First-principles data

formula  space group  theory  result
Mn14CrCo  P4/mmm  MEAM (force field)  cell volume (Z = 1) 197.8 Å³
HfTiZn3Ga2Ge  Pmmm, #47  r²SCAN  cell volume (8 atoms) 124.0 Å³
TlNaTiF6  F-43m, #216  PET-MAD-S 1.6 (machine-learned potential)  cell volume 582.6 Å³; number of atoms in the cell 36
PbNb2O6  Pbcn, #60  PBEsol  cell volume (Z = 4) 485.6 Å³
AgLiCdSiSe4  I-4, #82  r²SCAN  cell volume 395.9 Å³; number of formula units Z 2
SrZrFe4Ge4  C2/m, #12  PBEsol  cell volume 319.3 Å³; number of formula units Z 2
Ga5AgS8  F-43m, #216  LDA  cell volume (56 atoms) 1040 Å³
Zr3Ge2  P4/mbm, #127  r²SCAN+rVV10  cell volume 193.2 Å³; number of atoms in the cell 10